{"formula": "monoclinic Ti4TaN6", "sg": "C2/m, no. 12", "xc": "the RPA on formation and cohesion (on r²SCAN's orbitals)", "remark": "from hcp Ti", "formation energy E_f at the RPA level [eV per atom]": -1.51}
{"formula": "orthorhombic ScTi3N4", "sg": "Cmmm, no. 65", "xc": "the RPA on formation and cohesion (on r²SCAN's orbitals)", "remark": "from hcp Ti", "formation energy E_f at the RPA level [eV per atom]": -1.84}
{"formula": "orthorhombic BaTi2O5", "sg": "Pnma, no. 62", "xc": "the RPA on formation and cohesion (on r²SCAN's orbitals)", "remark": "from hcp Ti", "formation energy E_f at the RPA level [eV per atom]": -3.31}